First-principles data

r2SCAN+rVV10 and r2SCAN gives rhenium ditelluride (ReTe$_2$) (P$\bar{1}$, No. 2) a strongest infrared line of 181 cm-1, a strongest infrared line's intensity of 94.1 km/mol, a total infrared intensity of 235 km/mol and a highest polar longitudinal frequency of 251 cm-1. DFT (r2SCAN) gives GaPOSe$_3$ (P1, No. 1) an electronic permittivity of 5.29, an ionic permittivity of 2.74, a refractive index of 2.30, a birefringence of 0.322, a reflectance below the gap of 0.155 and an electronic polarisability of 20.5 Å³ per formula unit.